First-principles data

When TlBi [Pm-3m] is calculated with r²SCAN+rVV10, the density is 11.37 g/cm³, the energy above competing phases is 124 meV/atom, the cohesive energy is 2.33 eV/atom and the states at Fermi level is 0.55 per eV per atom.
We ran DFT-PBEsol on ScIn3N4 [P3m1] and found that its lowest optical phonon at the zone centre (negative if imaginary) is 65.38 cm⁻¹, its mean lattice thermal conductivity at 300 K is 55.62 W/(m K), its lattice thermal conductivity across the c axis at 300 K is 66.65 W/(m K), its lattice thermal conductivity along the c axis at 300 K is 33.54 W/(m K) and its mean lattice thermal conductivity at 300 K with a single isotope of each element is 55.93 W/(m K).
When Ge5Si9 [C2] ((001) biaxial strain, ε = +0.8%) is calculated with DFT (r2SCAN), the electron effective mass is 0.27 electron masses.
Experimentally, unstrained AlAs (zincblende, F-43m) has an electron mass of 0.35 m_e (X minimum). When zinc-blende AlAs [F-43m] (-2.4% uniaxial strain along [110]) is calculated with AM05, the electron effective mass is 0.32 electron masses.